[r2SCAN] cobalt niobium nitride (CoNb2N3) (P-62m, #189): unit cell volume (12 atoms) = 130.0 Å³
[LDA] InAl3P2As2 (Pmm2): unit cell volume = 179.1 Å³, number of formula units Z = 1
[optB86b-vdW] PbBi2Te2Se2 (R-3m): unit cell volume (hexagonal axes, Z = 3) = 665.5 Å³
[PBEsol] hafnium manganese phosphide (HfMn2P2) (I4/mmm, #139): unit cell volume (10 atoms) = 127.2 Å³
[r2SCAN] intermetallic ZrNiZn2 (Pmmn, #59): unit cell volume (8 atoms) = 121.5 Å³
[SCAN] intermetallic Mg4AgAl (I422, #97): unit cell volume = 243.8 Å³, number of atoms in the cell = 12, volume per atom = 20.32 Å³
[PBEsol] W2HfCN2 (P3m1, #156): unit cell volume = 63.63 Å³, number of atoms in the cell = 6
[PET-OMAD-S (machine-learned potential)] In2GaAlP4 (Amm2): unit cell volume = 363.5 Å³, number of formula units Z = 2